HSE06 run on LaAuS2 (space group Pnnm) finished: unit cell volume = 205.9 Å³, number of atoms in the cell = 8